monoclinic HfZr2Se2Te4 (space group Cm); r2SCAN+D3(BJ); unit cell volume (Z = 2): 526.0 Å³
tetragonal WP (tungsten phosphide) (space group I41md); r2SCAN meta-GGA; unit cell volume (8 atoms): 115.8 Å³
orthorhombic ordered Sc0.8In0.2N (space group Immm); PET-MAD-S 1.6 (machine-learned potential); unit cell volume (20 atoms): 231.0 Å³; volume per atom: 11.55 Å³
hexagonal BeCo2O4 (space group P63mc); r2SCAN meta-GGA; unit cell volume (28 atoms): 226.0 Å³